First-principles data

At the r²SCAN level, HfAl2 in Fd-3m shows a magnetic moment per atom of 0.00 Bohr magnetons per atom. At the r2SCAN+rVV10 level, Tl3NpSn2Se6 in C2/m shows a magnetic moment per atom of 0.24 Bohr magnetons per atom.